Calculated properties

When L10 FePt is calculated with r²SCAN, from the optical spectrum, the intraband plasma energy ħω_p is 6.93 eV.
When Rb$_{12}$WO$_6$ [R$\bar{3}$] is calculated with r²SCAN, from the optical spectrum, the intraband plasma energy ħω_p is 1.97 eV.